1. hexagonal Co3N (space group P6322): PET-OMat-S (machine-learned potential) cell volume V 77.18 Å³, number of atoms in the cell 8, volume per atom 9.647 Å³
2. tetragonal SnF4 (space group I4/mmm): optB88-vdW cell volume V 133.8 Å³, number of atoms in the cell 10